DFT results

formula	symmetry	functional	remark	result
hexagonal NiHf36Si17C18	P-6m2	r²SCAN	-	magnetic moment 0.00 μB per formula unit
tetragonal CuLi2SbSe4	I-42m	r2SCAN+rVV10	-	net magnetic moment 0.00 μB/formula unit
L12 PtMn3	Pm-3m	HSE	-	net moment 13.21 μB/formula unit
monoclinic Ba2K2SCl4	P21/c	r²SCAN	-	net moment 0.00 μB/formula unit
monoclinic Ga3Co7	C2/m	GGA-PBEsol	-	total magnetic moment 7.58 μB per formula unit
As2Te2S	R-3m	r2SCAN+rVV10	-	net magnetic moment 0.00 μB/formula unit
CaNb2S6	P-1	r²SCAN	-	net moment 0.00 μB/formula unit
half-Heusler IrTiSb	-	optB86b-vdW	-	total magnetic moment per formula unit 0.00 μB
monoclinic NbZr2Sr3N6	C2/m	r2SCAN+rVV10	-	net magnetic moment 0.00 μB/formula unit
orthorhombic Zn3Li2Ge3O4N4	P2221	HSE	-	net moment 0.00 μB/formula unit
orthorhombic Pt3Ge2	Pnma	r²SCAN	-	net moment per formula unit 0.00 μB
tetragonal CoLaGe	P4/nmm	GGA-PBEsol	-	net moment 0.39 μB/formula unit
orthorhombic CoMn2B2	Cmmm	r²SCAN	-	total magnetic moment 6.93 μB/formula unit
orthorhombic ZnY2S	Cmcm	r²SCAN	-	total magnetic moment 0.00 μB per formula unit
monoclinic titanium niobium oxide	C2/m	r2SCAN+U	-	total magnetic moment 0.00 μB/formula unit
Fe2CoPd	Cmmm	GGA-PBEsol	another spin order may be lower	net magnetic moment 7.31 μB/formula unit
K2H4CoTe2O10	P-1	GGA-PBEsol	doubtful; another spin order may be lower	total spin moment 1.00 μB/formula unit
tetragonal BiMgCa	I4/mmm	r2SCAN+rVV10	-	total magnetic moment per formula unit 0.00 μB
GeAs2S	Pmn21	r2SCAN+rVV10	-	total spin moment 0.00 μB per formula unit
monoclinic CoMn3P3	Pm	r2SCAN+rVV10	-	total spin moment 3.56 μB per formula unit
Mg2Si5N8	Cc	HSE	-	total spin moment 0.00 μB/formula unit
Y3GaO6	Cmc21	r2SCAN+rVV10	-	net moment 0.00 μB/formula unit
TiVO4	Pmc21	LDA+U	other calculations of this phase find no net moment	net moment 1.00 μB/formula unit
monoclinic MnCaNaF6	P21	r2SCAN+U+rVV10	the magnetic order is undecided	magnetic moment 0.00 μB/formula unit
tetragonal AlAcSi	I41md	r²SCAN	-	total spin moment 0.00 μB/formula unit
rhombohedral Mg45Tb13Si	R3m	r²SCAN	4f moments left out	magnetic moment per formula unit 0.00 μB
TlZnPuTe3	Cmcm	r2SCAN+rVV10	-	magnetic moment 5.00 μB/formula unit
LiScAs2O7	C2	r²SCAN	-	magnetic moment 0.00 μB per formula unit
Fe7Pt	Im-3m	r²SCAN	-	total magnetic moment per formula unit 19.77 μ_B
BaLaMgScTe5	Cmc21	r²SCAN	-	total magnetic moment 0.00 μB per formula unit
BaPt	Pm-3m	r2SCAN+rVV10	-	total spin moment 0.00 μB/formula unit
orthorhombic Ag5Pd6Mn	Cmmm	r²SCAN	-	net magnetic moment 0.00 μB/formula unit